DFT results

| crystal | symmetry | theory | remark | total magnetic moment [μB/formula unit] |
|---|---|---|---|---|
| BeSnF4 | C2221 | DFT-r2SCAN | - | 0.00 |
| orthorhombic CsTlLa2Th2Ti2O12 | Pmma, orthorhombic | DFT-r2SCAN | - | 0.00 |
| tetragonal Nb2Se | P4/nmm, tetragonal | DFT-r2SCAN | - | 0.00 |
| rhombohedral InGa2AlO6 | R3, rhombohedral | r2SCAN+rVV10 | - | 0.00 |
| hexagonal Lu3Pd2In3 | P-62m, hexagonal | DFT-r2SCAN | - | 0.00 |
| monoclinic BaV3NS4 | Cm, monoclinic | DFT-r2SCAN | - | 1.01 |
| tetragonal HgCd3Te4 | I-42m, tetragonal | r2SCAN+rVV10 | - | 0.00 |
| trigonal SbSe | P-3m1, trigonal | r2SCAN+D4 | - | 0.00 |
| monoclinic CoGa6O | P21, monoclinic | DFT-r2SCAN | - | 0.00 |
| hexagonal AlRhO3 | P63/mmc, hexagonal | DFT-r2SCAN | - | 0.00 |
| cubic TiCo2Mn | Fm-3m, cubic | RPBE | - | 4.85 |
| tetragonal Mn2RuO6 | P42/mnm, tetragonal | r2SCAN+U | - | 4.00 |
| ScPuO4 | R-3m | r2SCAN+U | - | 3.0 |
| trigonal La3N2 | P-3m1, trigonal | r2SCAN+D4 | the magnetic order is undecided | 0.72 |
| monoclinic Ga(OH)2Cl | C2/m, monoclinic | DFT-r2SCAN | - | 0.00 |
| monoclinic Eu11Zn6As12 | C2/m, monoclinic | r2SCAN+rVV10 | - | 76.83 |
| cubic SrRuO3 | - | WC | doubtful | 1.46 |
| MnNi2Al3 | P4/mmm | PBEsol+SOC | - | 1.97 |
| orthorhombic Na2CuBe3As3 | Imm2, orthorhombic | HSEsol | - | 0.00 |
| tetragonal CsCuF3 | I4/mcm, tetragonal | DFT-HSE06 | - | 0.00 |
| orthorhombic PtGeSe | Pca21, orthorhombic | DFT-r2SCAN | - | 0.00 |
| orthorhombic Mn2Li3Au3 | Pmmm, orthorhombic | DFT-PBEsol | not the ground state | 7.91 |
| Cs2SbIBr6 | Fm-3m | HSEsol | - | 0.00 |
| orthorhombic Ge2WO6 | Cmmm, orthorhombic | r2SCAN+rVV10 | - | 0.00 |